Ba5 Ga5 In1 in P$\bar{6}$m2 was studied in r2SCAN, where its energy above hull (E$_{hull}$) equals 14 meV atom⁻¹, its crystal binding energy relative to isolated atoms equals 2.95 eV per atom, its Fermi-level density of states equals 0.51 per eV per atom, its γ$_{bare}$ equals 13.2 mJ/(mol K²) and its density equals 5.37 g cm⁻³.

Within r2SCAN, ScZrTi2P2 in I4mm is found to have an energy above hull (E$_{hull}$) of 8 meV atom⁻¹, a crystal binding energy relative to isolated atoms of 5.57 eV per atom, a Fermi-level density of states of 0.57 per eV per atom, a γ$_{bare}$ of 8.04 mJ/(mol K²) and a density of 4.91 g cm⁻³.

Ge1 Hf4 Ni1 in I422 was studied in r2SCAN, where its energy above hull (E$_{hull}$) equals 54 meV atom⁻¹, its crystal binding energy relative to isolated atoms equals 6.13 eV per atom, its Fermi-level density of states equals 1.21 per eV per atom, its γ$_{bare}$ equals 17.10 mJ/(mol K²), its density equals 12.59 g cm⁻³ and its SOC-corrected formation energy equals -0.476 eV per atom.

SrYPt4 in F-43m was studied in r2SCAN, where its energy above hull (E$_{hull}$) equals 60 meV atom⁻¹, its crystal binding energy relative to isolated atoms equals 5.79 eV per atom, its Fermi-level density of states equals 0.73 per eV per atom, its γ$_{bare}$ equals 10.32 mJ/(mol K²), its density equals 13.77 g cm⁻³ and its SOC-corrected formation energy equals -0.997 eV per atom.

La7SbS5 in Cmcm was studied in r2SCAN+rVV10, where its energy above hull (E$_{hull}$) equals 36 meV atom⁻¹, its crystal binding energy relative to isolated atoms equals 5.79 eV per atom, its Fermi-level density of states equals 0.60 per eV per atom, its γ$_{bare}$ equals 18.3 mJ/(mol K²), its density equals 5.82 g cm⁻³ and its SOC-corrected formation energy equals -2.114 eV per atom.

In1 La1 Y6 in P4/mmm was studied in r2SCAN, where its energy above hull (E$_{hull}$) equals 81 meV atom⁻¹, its crystal binding energy relative to isolated atoms equals 3.99 eV per atom, its Fermi-level density of states equals 0.72 per eV per atom, its γ$_{bare}$ equals 13.60 mJ/(mol K²) and its density equals 5.13 g cm⁻³.

Mg2 Rh1 Y1 in Cmcm was studied in r2SCAN, where its energy above hull (E$_{hull}$) equals 22 meV atom⁻¹, its crystal binding energy relative to isolated atoms equals 3.72 eV per atom, its Fermi-level density of states equals 0.57 per eV per atom, its γ$_{bare}$ equals 5.40 mJ/(mol K²) and its density equals 4.67 g cm⁻³.

Cr3 Ni1 Rh12 in P4/mmm was studied in r2SCAN, where its energy above hull (E$_{hull}$) equals 7 meV atom⁻¹, its crystal binding energy relative to isolated atoms equals 5.13 eV per atom, its Fermi-level density of states equals 0.93 per eV per atom, its γ$_{bare}$ equals 35.2 mJ/(mol K²) and its density equals 11.19 g cm⁻³.

Nb1 Pd1 Pt1 in Cmcm was studied in r2SCAN, where its energy above hull (E$_{hull}$) equals 0.0 meV atom⁻¹, its crystal binding energy relative to isolated atoms equals 6.06 eV per atom, its Fermi-level density of states equals 0.47 per eV per atom, its γ$_{bare}$ equals 3.33 mJ/(mol K²), its density equals 13.95 g cm⁻³ and its SOC-corrected formation energy equals -0.644 eV per atom.

Within r2SCAN, Hf2 Mn1 Zr1 in Cmcm is found to have an energy above hull (E$_{hull}$) of 95 meV atom⁻¹, a crystal binding energy relative to isolated atoms of 5.40 eV per atom, a Fermi-level density of states of 0.69 per eV per atom, a γ$_{bare}$ of 6.52 mJ/(mol K²), a density of 10.13 g cm⁻³ and a SOC-corrected formation energy of 0.008 eV per atom.

Ge2 La1 Pd4 Y1 in P$\bar{6}$m2 was studied in r2SCAN, where its energy above hull (E$_{hull}$) equals 98 meV atom⁻¹, its crystal binding energy relative to isolated atoms equals 4.86 eV per atom, its Fermi-level density of states equals 0.58 per eV per atom, its γ$_{bare}$ equals 10.96 mJ/(mol K²) and its density equals 8.48 g cm⁻³.

Within r2SCAN, Ag3 Mg2 Sr1 in P6/mmm is found to have an energy above hull (E$_{hull}$) of 47 meV atom⁻¹, a crystal binding energy relative to isolated atoms of 2.49 eV per atom, a Fermi-level density of states of 0.41 per eV per atom, a γ$_{bare}$ of 5.82 mJ/(mol K²) and a density of 5.59 g cm⁻³.

Within r2SCAN, B2 Ni2 Zr1 in I4/mmm is found to have an energy above hull (E$_{hull}$) of 29 meV atom⁻¹, a crystal binding energy relative to isolated atoms of 6.14 eV per atom, a Fermi-level density of states of 0.55 per eV per atom, a γ$_{bare}$ of 6.45 mJ/(mol K²) and a density of 7.43 g cm⁻³.

Within r2SCAN, Te3 Ti2 in C2/m is found to have an energy above hull (E$_{hull}$) of 24 meV atom⁻¹, a crystal binding energy relative to isolated atoms of 4.07 eV per atom, a Fermi-level density of states of 0.48 per eV per atom, a γ$_{bare}$ of 5.60 mJ/(mol K²), a density of 6.19 g cm⁻³ and a SOC-corrected formation energy of -0.828 eV per atom.

Fe2IrPt6 in Fmmm was studied in r2SCAN, where its energy above hull (E$_{hull}$) equals 40 meV atom⁻¹, its crystal binding energy relative to isolated atoms equals 5.84 eV per atom, its Fermi-level density of states equals 0.67 per eV per atom, its γ$_{bare}$ equals 14.13 mJ/(mol K²), its density equals 18.61 g cm⁻³ and its SOC-corrected formation energy equals -0.210 eV per atom.

Within r2SCAN, Bi1 Pd4 Pt1 in C2/m is found to have an energy above hull (E$_{hull}$) of 13 meV atom⁻¹, a crystal binding energy relative to isolated atoms of 4.23 eV per atom, a Fermi-level density of states of 0.52 per eV per atom, a γ$_{bare}$ of 7.38 mJ/(mol K²), a density of 13.96 g cm⁻³ and a SOC-corrected formation energy of -0.116 eV per atom.

Within r2SCAN, Hf4BiAsP2 in P-6m2 is found to have an energy above hull (E$_{hull}$) of 6 meV atom⁻¹, a crystal binding energy relative to isolated atoms of 5.80 eV per atom, a Fermi-level density of states of 0.21 per eV per atom, a γ$_{bare}$ of 3.92 mJ/(mol K²), a density of 11.03 g cm⁻³ and a SOC-corrected formation energy of -1.123 eV per atom.

Within r2SCAN, Bi2 Mg1 Rh1 in P$\bar{3}$m1 is found to have an energy above hull (E$_{hull}$) of 11 meV atom⁻¹, a crystal binding energy relative to isolated atoms of 3.21 eV per atom, a Fermi-level density of states of 0.39 per eV per atom, a γ$_{bare}$ of 3.64 mJ/(mol K²), a density of 9.45 g cm⁻³ and a SOC-corrected formation energy of -0.245 eV per atom.

When Au1 In1 (phase not stated) is measured, the formation enthalpy is -10.8 kcal/mol (298.15 K). Within r2SCAN, Au1 In1 in Cmcm is found to have an energy above hull (E$_{hull}$) of 8 meV atom⁻¹, a crystal binding energy relative to isolated atoms of 3.18 eV per atom, a Fermi-level density of states of 0.28 per eV per atom, a γ$_{bare}$ of 1.32 mJ/(mol K²), a density of 12.31 g cm⁻³ and a SOC-corrected formation energy of -0.276 eV per atom.

Within r2SCAN, Al1 Eu3 Mn1 S7 in P6$_{3}$ is found to have an energy above hull (E$_{hull}$) of 12 meV atom⁻¹, a crystal binding energy relative to isolated atoms of 4.58 eV per atom, a Fermi-level density of states of 1.00 per eV per atom, a γ$_{bare}$ of 28.3 mJ/(mol K²) and a density of 4.68 g cm⁻³.

Within r2SCAN, C1 Sc1 Se1 Zr1 in P$\bar{3}$m1 is found to have an energy above hull (E$_{hull}$) of 37 meV atom⁻¹, a crystal binding energy relative to isolated atoms of 6.35 eV per atom, a Fermi-level density of states of 0.24 per eV per atom, a γ$_{bare}$ of 2.28 mJ/(mol K²) and a density of 5.73 g cm⁻³.

Within r2SCAN, Mg1 Rh1 Zr1 in Pnma is found to have an energy above hull (E$_{hull}$) of 34 meV atom⁻¹, a crystal binding energy relative to isolated atoms of 4.83 eV per atom, a Fermi-level density of states of 0.66 per eV per atom, a γ$_{bare}$ of 4.65 mJ/(mol K²) and a density of 6.54 g cm⁻³.

Y2RuGe2 in P4/mbm was studied in r2SCAN, where its energy above hull (E$_{hull}$) equals 60 meV atom⁻¹, its crystal binding energy relative to isolated atoms equals 5.28 eV per atom, its Fermi-level density of states equals 0.38 per eV per atom, its γ$_{bare}$ equals 4.50 mJ/(mol K²) and its density equals 7.08 g cm⁻³.

Ca1 Y3 in R$\bar{3}$m was studied in r2SCAN, where its energy above hull (E$_{hull}$) equals 88 meV atom⁻¹, its crystal binding energy relative to isolated atoms equals 3.52 eV per atom, its Fermi-level density of states equals 1.26 per eV per atom, its γ$_{bare}$ equals 11.88 mJ/(mol K²) and its density equals 3.56 g cm⁻³.

Within r2SCAN, Nb15 Ru1 in Pm$\bar{3}$m is found to have an energy above hull (E$_{hull}$) of 3 meV atom⁻¹, a crystal binding energy relative to isolated atoms of 6.49 eV per atom, a Fermi-level density of states of 1.18 per eV per atom, a γ$_{bare}$ of 44.6 mJ/(mol K²) and a density of 8.78 g cm⁻³.

In3 Pt4 Si1 Y2 in P$\bar{4}$m2 was studied in r2SCAN, where its energy above hull (E$_{hull}$) equals 229 meV atom⁻¹, its crystal binding energy relative to isolated atoms equals 5.07 eV per atom, its Fermi-level density of states equals 0.32 per eV per atom, its γ$_{bare}$ equals 7.6 mJ/(mol K²), its density equals 10.78 g cm⁻³ and its SOC-corrected formation energy equals -0.773 eV per atom.

Within r2SCAN, Fe3 Ge4 Sc2 in Fmmm is found to have an energy above hull (E$_{hull}$) of 101 meV atom⁻¹, a crystal binding energy relative to isolated atoms of 4.52 eV per atom, a Fermi-level density of states of 0.42 per eV per atom, a γ$_{bare}$ of 8.82 mJ/(mol K²) and a density of 6.52 g cm⁻³.

Within r2SCAN, TiNbIn in C2/m is found to have an energy above hull (E$_{hull}$) of 39 meV atom⁻¹, a crystal binding energy relative to isolated atoms of 4.66 eV per atom, a Fermi-level density of states of 0.72 per eV per atom, a γ$_{bare}$ of 5.10 mJ/(mol K²) and a density of 7.49 g cm⁻³.

Ir1 La2 Rh1 in P2$_{1}$/m was studied in r2SCAN, where its energy above hull (E$_{hull}$) equals 41 meV atom⁻¹, its crystal binding energy relative to isolated atoms equals 5.87 eV per atom, its Fermi-level density of states equals 0.32 per eV per atom, its γ$_{bare}$ equals 3.00 mJ/(mol K²), its density equals 10.02 g cm⁻³ and its SOC-corrected formation energy equals -0.745 eV per atom.

Ca1 Mg5 Zn2 in Immm was studied in r2SCAN, where its energy above hull (E$_{hull}$) equals 13 meV atom⁻¹, its crystal binding energy relative to isolated atoms equals 1.81 eV per atom, its Fermi-level density of states equals 0.38 per eV per atom, its γ$_{bare}$ equals 7.20 mJ/(mol K²) and its density equals 2.72 g cm⁻³.

B1 Ni1 Ru2 Y1 in P4/mmm was studied in r2SCAN, where its energy above hull (E$_{hull}$) equals 70 meV atom⁻¹, its crystal binding energy relative to isolated atoms equals 5.88 eV per atom, its Fermi-level density of states equals 0.66 per eV per atom, its γ$_{bare}$ equals 7.75 mJ/(mol K²) and its density equals 8.62 g cm⁻³.

Ga1 Rh5 Y5 in Cmcm was studied in r2SCAN, where its energy above hull (E$_{hull}$) equals 37 meV atom⁻¹, its crystal binding energy relative to isolated atoms equals 5.46 eV per atom, its Fermi-level density of states equals 0.50 per eV per atom, its γ$_{bare}$ equals 13.0 mJ/(mol K²) and its density equals 7.48 g cm⁻³.